{"compound": "Ta4MnCo", "space_group": "I422", "method": "DFT-r2SCAN", "mean field temperature [K]": 508, "Curie Weiss temperature [K]": 492, "magnon bandwidth [meV]": 418}
{"compound": "Sr2Cu(AsO4)2", "space_group": "C2/m", "method": "r²SCAN+U", "mean field temperature [K]": 39, "Curie Weiss temperature [K]": -40, "magnon bandwidth [meV]": 20, "fastest magnon speed [km/s]": 16}
{"compound": "Sr2AgFe2N3", "space_group": "C2/c", "method": "DFT-r2SCAN", "mean field temperature [K]": 1630, "Curie Weiss temperature [K]": -1660, "magnon bandwidth [meV]": 289, "fastest magnon speed [km/s]": 110}
{"compound": "CsPb2MnBr8", "space_group": "P-1", "method": "DFT-r2SCAN", "mean field temperature [K]": 296, "Curie Weiss temperature [K]": 296, "magnon bandwidth [meV]": 77}
{"compound": "Y2MgCo2", "space_group": "Immm", "method": "DFT-r2SCAN", "mean field temperature [K]": 626}
{"compound": "Sc6ZnAs2", "space_group": "P-62m", "method": "DFT-r2SCAN", "mean field temperature [K]": 1110, "Curie Weiss temperature [K]": 1090, "magnon bandwidth [meV]": 1040}
{"compound": "TiV2Ru", "space_group": "F-43m", "method": "DFT-r2SCAN", "mean field temperature [K]": 561}
{"compound": "Sc12ZnAl3", "space_group": "P4/mmm", "method": "DFT-r2SCAN", "mean field temperature [K]": 354, "magnon bandwidth [meV]": 687}